Calculated properties

DFT (PBEsol) run on Al₂NP in R-3m finished: lowest q = 0 optical phonon frequency ν_opt (minus sign if imaginary) = 218.5 1/cm, phonon contribution to the basal-plane electrical resistivity at 300 K = 24.45 μΩ·cm, phonon-limited electrical resistivity ρ_c at 300 K = 33.87 μΩ·cm, EPC constant λ = 0.864, electron mean free path at 300 K = 5.569 nm
HSE06 hybrid DFT run on Li₄H₂B₄O₉ in C2 finished: theoretical smallest direct band-gap energy E_g,dir = 8.85 eV
HSE06 hybrid DFT run on ZrSrN₂ in P6₃/mmc finished: theoretical electronic band gap = 1.4 eV
DFT (PBEsol) run on Ga5BP6 in Cm finished: ε(0) = 13